DFT results

NdHfAl2 (space group R-3m, #166)
functional: PET-OMat, harmonic, on a structure that the potential relaxed and DFT didn't
upper edge divided by lower edge of the lowest-frequency gap in the phonon spectrum computed with a machine-learning force field (1 without a gap): 1.17
vibrational zero-point energy calculated with a machine learning force field: 30.3 meV per atom
vibrational entropy at 298 K by a learned potential: 143.2 J/(mol K)

Ga7B3 (space group P21/m, #11)
functional: a learned potential, harmonic, on a structure that the potential relaxed and DFT didn't
upper edge divided by lower edge of the lowest-frequency gap in the phonon spectrum computed with a machine-learning force field (1 without a gap): 1.05
vibrational zero-point energy calculated with a machine learning force field: 56.7 meV per atom
vibrational entropy at 298 K by a learned potential: 310 J/(mol K)

Rb4Pd (space group P-3m1, #164)
functional: a learned potential, harmonic, on a structure that the potential relaxed and DFT didn't
upper edge divided by lower edge of the lowest-frequency gap in the phonon spectrum computed with a machine-learning force field (1 without a gap): 1
vibrational zero-point energy calculated with a machine learning force field: 9.9 meV per atom
vibrational entropy at 298 K by a learned potential: 316.5 J/(mol K)

LiGdHfO4 (space group Pnnm, #58)
functional: PET-OMat, harmonic, on a structure that the potential relaxed and DFT didn't
upper edge divided by lower edge of the lowest-frequency gap in the phonon spectrum computed with a machine-learning force field (1 without a gap): 1
vibrational zero-point energy calculated with a machine learning force field: 61.4 meV per atom
vibrational entropy at 298 K by a learned potential: 145.6 J/(mol K)

Bi2ZnZrO6 (space group Cc, #9)
functional: PET-MAD, harmonic, on a structure that the potential relaxed and DFT didn't
upper edge divided by lower edge of the lowest-frequency gap in the phonon spectrum computed with a machine-learning force field (1 without a gap): 1.03
vibrational zero-point energy calculated with a machine learning force field: 54.0 meV per atom
vibrational entropy at 298 K by a learned potential: 246 J/(mol K)

Zr3SeS5 (space group Pnma, #62)
functional: a learned potential, harmonic, on a structure that the potential relaxed and DFT didn't
upper edge divided by lower edge of the lowest-frequency gap in the phonon spectrum computed with a machine-learning force field (1 without a gap): 1
vibrational zero-point energy calculated with a machine learning force field: 38.5 meV per atom
vibrational entropy at 298 K by a learned potential: 266.4 J/(mol K)

Y5Ga2Pb13 (space group P4/mmm, #123), element: Y
functional: a learned potential, harmonic, on a structure that the potential relaxed and DFT didn't
upper edge divided by lower edge of the lowest-frequency gap in the phonon spectrum computed with a machine-learning force field (1 without a gap): 1
vibrational zero-point energy calculated with a machine learning force field: 14.2 meV per atom
vibrational entropy at 298 K by a learned potential: 1052 J/(mol K)
average vibrational frequency of Y from a machine-learning potential: 90 cm^-1
1D u_rms (Y, 298 K, ML potential): 0.155 angstrom

Y2Mg2O5 (space group P-3m1, #164)
functional: PET-MAD, harmonic, on a structure that the potential relaxed and DFT didn't
upper edge divided by lower edge of the lowest-frequency gap in the phonon spectrum computed with a machine-learning force field (1 without a gap): 1
vibrational zero-point energy calculated with a machine learning force field: 65.4 meV per atom
vibrational entropy at 298 K by a learned potential: 162.9 J/(mol K)

Ni16Ge15Te (space group Pm)
functional: a learned potential, harmonic, on a structure that the potential relaxed and DFT didn't
upper edge divided by lower edge of the lowest-frequency gap in the phonon spectrum computed with a machine-learning force field (1 without a gap): 1
vibrational zero-point energy calculated with a machine learning force field: 33.9 meV per atom
vibrational entropy at 298 K by a learned potential: 986 J/(mol K)

MgHg3O4 (space group C2, #5)
functional: PET-MAD, harmonic, on a structure that the potential relaxed and DFT didn't
upper edge divided by lower edge of the lowest-frequency gap in the phonon spectrum computed with a machine-learning force field (1 without a gap): 1
vibrational zero-point energy calculated with a machine learning force field: 50.8 meV per atom
vibrational entropy at 298 K by a learned potential: 236.0 J/(mol K)

RuPd3P5 (space group Pc)
functional: PET-MAD, harmonic, on a structure that the potential relaxed and DFT didn't
upper edge divided by lower edge of the lowest-frequency gap in the phonon spectrum computed with a machine-learning force field (1 without a gap): 1
vibrational zero-point energy calculated with a machine learning force field: 44.4 meV per atom
vibrational entropy at 298 K by a learned potential: 243.9 J/(mol K)

ZrTa2S6 (space group P-31m, #162)
functional: a learned potential, harmonic, on a structure that the potential relaxed and DFT didn't
upper edge divided by lower edge of the lowest-frequency gap in the phonon spectrum computed with a machine-learning force field (1 without a gap): 1.18
vibrational zero-point energy calculated with a machine learning force field: 41.8 meV per atom
vibrational entropy at 298 K by a learned potential: 262.8 J/(mol K)